Calculated properties

crystal  symmetry  functional  equilibrium volume at 300 K [Å³/atom]  density at 300 K [g/cm^3]  static bulk modulus [GPa]  bulk modulus B at 0 K [GPa]
Zn4InGaO7  P63/mmc, #194  r²SCAN  11.86  6.01  164  160